Computed values

Ge1 O6 Pd2 (space group No. 12) (at 600 K) was studied in r2SCAN+rVV10, where its lattice thermal conductivity (a) equals 24 W/(m K), its lattice thermal conductivity (b) equals 43 W/(m K) and its lattice thermal conductivity (c) equals 18 W/(m K).
Within r2SCAN+rVV10, Ba3 S1 Se2 (space group No. 71) (at 300 K) is found to have a lattice thermal conductivity of 5.3 W/(m K), an isotopically pure lattice thermal conductivity of 5.4 W/(m K), a lattice thermal conductivity in 100 nm grains of 3.3 W/(m K), a lattice thermal diffusivity of 4.6 mm²/s, an isochoric heat capacity of 1.16 MJ/(m³ K) and a heat capacity weighted anharmonic linewidth percent of frequency of 1.6.
Within r2SCAN, Ag1 Ba2 Na1 O4 (space group No. 123) (at 600 K) is found to have a lattice thermal conductivity (a) of 2.1 W/(m K), a lattice thermal conductivity (b) of 2.1 W/(m K) and a lattice thermal conductivity (c) of 2.5 W/(m K).
Within r2SCAN+rVV10, Ba1 Cu1 La1 S3 (space group No. 62) (at 300 K) is found to have a lattice thermal conductivity of 1.9 W/(m K), an isotopically pure lattice thermal conductivity of 1.9 W/(m K), a lattice thermal conductivity in 100 nm grains of 1.5 W/(m K), a lattice thermal diffusivity of 1.2 mm²/s, an isochoric heat capacity of 1.58 MJ/(m³ K) and a heat capacity weighted anharmonic linewidth percent of frequency of 2.7.
Nd2SiO4Se (space group Pbcm) (at 600 K) was studied in r2SCAN, where its lattice thermal conductivity equals 1.5 W/(m K), its isotopically pure lattice thermal conductivity equals 1.5 W/(m K), its lattice thermal conductivity in 100 nm grains equals 1.3 W/(m K), its lattice thermal diffusivity equals 0.59 mm²/s, its isochoric heat capacity equals 2.46 MJ/(m³ K) and its heat capacity weighted anharmonic linewidth percent of frequency equals 3.4.
Within r2SCAN, Cu1 K1 O2 (space group No. 63) (at 600 K) is found to have a lattice thermal conductivity of 3.0 W/(m K), an isotopically pure lattice thermal conductivity of 3.0 W/(m K), a lattice thermal conductivity in 100 nm grains of 2.8 W/(m K), a lattice thermal diffusivity of 1.3 mm²/s, an isochoric heat capacity of 2.24 MJ/(m³ K) and a heat capacity weighted anharmonic linewidth percent of frequency of 6.0.
Ge1 S2 (space group No. 137) (at 300 K) was studied in r2SCAN+rVV10, where its lattice thermal conductivity equals 25 W/(m K), its isotopically pure lattice thermal conductivity equals 27 W/(m K), its lattice thermal conductivity in 100 nm grains equals 16 W/(m K), its lattice thermal diffusivity equals 15 mm²/s, its isochoric heat capacity equals 1.64 MJ/(m³ K) and its heat capacity weighted anharmonic linewidth percent of frequency equals 0.76.
Ba2 O5 Sc2 (space group No. 123) (at 300 K) was studied in r2SCAN, where its lattice thermal conductivity equals 3.0 W/(m K), its isotopically pure lattice thermal conductivity equals 3.0 W/(m K), its lattice thermal conductivity in 100 nm grains equals 2.5 W/(m K), its lattice thermal diffusivity equals 1.4 mm²/s, its isochoric heat capacity equals 2.21 MJ/(m³ K) and its heat capacity weighted anharmonic linewidth percent of frequency equals 5.0.
Ce1 S2 (space group No. 62) (at 300 K) was studied in r2SCAN, where its lattice thermal conductivity (a) equals 3.0 W/(m K), its lattice thermal conductivity (b) equals 2.2 W/(m K) and its lattice thermal conductivity (c) equals 3.0 W/(m K).
melilite-type Ba2MgGe2O7 (at 600 K) was studied in r2SCAN, where its lattice thermal conductivity equals 1.5 W/(m K), its isotopically pure lattice thermal conductivity equals 1.6 W/(m K), its lattice thermal conductivity in 100 nm grains equals 1.3 W/(m K), its lattice thermal diffusivity equals 0.66 mm²/s, its isochoric heat capacity equals 2.35 MJ/(m³ K) and its heat capacity weighted anharmonic linewidth percent of frequency equals 5.8.
Ag2CdO4 (space group I41/a) (at 300 K) was studied in r2SCAN, where its lattice thermal conductivity (a) equals 6.6 W/(m K), its lattice thermal conductivity (b) equals 6.6 W/(m K) and its lattice thermal conductivity (c) equals 6.2 W/(m K).
Within r2SCAN, Hf3 O8 Si1 (space group No. 215) (at 300 K) is found to have a lattice thermal conductivity of 6.4 W/(m K), an isotopically pure lattice thermal conductivity of 6.4 W/(m K), a lattice thermal conductivity in 100 nm grains of 4.7 W/(m K), a lattice thermal diffusivity of 2.3 mm²/s, an isochoric heat capacity of 2.81 MJ/(m³ K) and a heat capacity weighted anharmonic linewidth percent of frequency of 1.9.
Ca3 Mg1 Mn1 O6 (space group No. 167) (at 600 K) was studied in r2SCAN+U, where its lattice thermal conductivity (a) equals 3.2 W/(m K), its lattice thermal conductivity (b) equals 3.2 W/(m K) and its lattice thermal conductivity (c) equals 5.1 W/(m K).
Within r2SCAN+rVV10, Rb2Nb3Cl9 (space group C2/m) (at 600 K) is found to have a lattice thermal conductivity (a) of 0.38 W/(m K), a lattice thermal conductivity (b) of 0.27 W/(m K) and a lattice thermal conductivity (c) of 0.34 W/(m K).
Ti5Si4 (space group P41212) (at 600 K) was studied in r2SCAN (remark: metallic, and in good metals electrons carry most of the heat; the lattice part leaves out scattering by electrons, so may be too high), where its lattice thermal conductivity (a) equals 4.8 W/(m K), its lattice thermal conductivity (b) equals 4.8 W/(m K) and its lattice thermal conductivity (c) equals 3.8 W/(m K).
Mn1 O5 Se1 (space group No. 15) (at 300 K) was studied in r2SCAN+U, where its lattice thermal conductivity equals 8.1 W/(m K), its isotopically pure lattice thermal conductivity equals 8.1 W/(m K), its lattice thermal conductivity in 100 nm grains equals 5.7 W/(m K), its lattice thermal diffusivity equals 3.3 mm²/s, its isochoric heat capacity equals 2.45 MJ/(m³ K) and its heat capacity weighted anharmonic linewidth percent of frequency equals 1.7.
ordered W0.5Mo0.5TeS (space group No. 187) (at 300 K) was studied in r2SCAN+rVV10, where its lattice thermal conductivity equals 38 W/(m K), its isotopically pure lattice thermal conductivity equals 45 W/(m K), its lattice thermal conductivity in 100 nm grains equals 15 W/(m K), its lattice thermal diffusivity equals 22 mm²/s, its isochoric heat capacity equals 1.74 MJ/(m³ K) and its heat capacity weighted anharmonic linewidth percent of frequency equals 0.35.
Within r2SCAN+rVV10, Au3 Cs1 S2 (space group No. 164) (at 300 K) is found to have a lattice thermal conductivity of 0.66 W/(m K), an isotopically pure lattice thermal conductivity of 0.66 W/(m K), a lattice thermal conductivity in 100 nm grains of 0.59 W/(m K), a lattice thermal diffusivity of 0.47 mm²/s, an isochoric heat capacity of 1.40 MJ/(m³ K) and a heat capacity weighted anharmonic linewidth percent of frequency of 3.0.
Within r2SCAN, α-ZrSi (at 600 K) (remark: metallic, and in good metals electrons carry most of the heat; by r2SCAN, their part is 37 W/(m K) at 300 K; the lattice part leaves out scattering by electrons, so may be too high) is found to have a lattice thermal conductivity of 14 W/(m K), an isotopically pure lattice thermal conductivity of 15 W/(m K), a lattice thermal conductivity in 100 nm grains of 8.8 W/(m K), a lattice thermal diffusivity of 6.3 mm²/s, an isochoric heat capacity of 2.27 MJ/(m³ K) and a heat capacity weighted anharmonic linewidth percent of frequency of 0.84.
Within r2SCAN+U, C1 K2 Mn3 O11 V2 (space group No. 176) (at 300 K) is found to have a lattice thermal conductivity (a) of 2.3 W/(m K), a lattice thermal conductivity (b) of 2.3 W/(m K) and a lattice thermal conductivity (c) of 2.4 W/(m K).
MgNiTi2O6 (space group R3) (at 600 K) was studied in r2SCAN+U, where its lattice thermal conductivity (a) equals 5.3 W/(m K), its lattice thermal conductivity (b) equals 5.3 W/(m K) and its lattice thermal conductivity (c) equals 5.1 W/(m K).
Ag1 Co1 F6 Rh1 (space group No. 149) (at 600 K) was studied in r2SCAN+U, where its lattice thermal conductivity equals 1.1 W/(m K), its isotopically pure lattice thermal conductivity equals 1.1 W/(m K), its lattice thermal conductivity in 100 nm grains equals 1.0 W/(m K), its lattice thermal diffusivity equals 0.39 mm²/s, its isochoric heat capacity equals 2.81 MJ/(m³ K) and its heat capacity weighted anharmonic linewidth percent of frequency equals 7.3.
Hf2Pt2InBi (space group I-42d) (at 300 K) was studied in r2SCAN, where its lattice thermal conductivity equals 8.6 W/(m K), its isotopically pure lattice thermal conductivity equals 8.6 W/(m K), its lattice thermal conductivity in 100 nm grains equals 4.7 W/(m K), its lattice thermal diffusivity equals 4.7 mm²/s, its isochoric heat capacity equals 1.82 MJ/(m³ K) and its heat capacity weighted anharmonic linewidth percent of frequency equals 0.49.
Within r2SCAN, orthorhombic SmAlO3 (at 300 K) is found to have a lattice thermal conductivity (a) of 8.6 W/(m K), a lattice thermal conductivity (b) of 7.6 W/(m K) and a lattice thermal conductivity (c) of 9.9 W/(m K).